{"formula": "YCuSn", "sg": "P6₃/mmc", "xc": "DFT-r2SCAN", "L* value": 74, "colour parameter a*": 6, "b* value": 14, "CIE 1976 a,b chroma": 16}